Computed values

Q: What does r2SCAN meta-GGA give for NaMnAs in P4/nmm?
A: The cell volume (Z = 2) is 123.0 Å³.

Task: estimate the r²SCAN+U result for CaCrF4 in P4/mcc.
Answer: cell volume (12 atoms) 167.8 Å³